Computed values

CaNi5 (space group P6/mmm) / r2SCAN + SOC / magnetocrystalline anisotropy energy per unit volume: 1.08 MJ/m³ / MCA energy: 0.11 meV per magnetic atom / μ₀H_a: 7.4 T / magnetic hardness parameter: 3.17 / upper limit of the energy product: 27 kJ/m³ / magnetic polarization J (spin only): 0.37 T
Ni2IrZn3 (space group P-3m1) / r2SCAN meta-GGA / occupation n_3d per Ni atom: 9.1 / barycentre of the filled part of the Ni 3d band referenced to the Fermi energy: -1.69 eV / occupation n_5d per Ir atom: 8.6 / barycentre of the filled part of the Ir 5d band referenced to the Fermi energy: -2.65 eV / occupation n_3d per Zn atom: 10 / barycentre of the filled part of the Zn 3d band referenced to the Fermi energy: -7.27 eV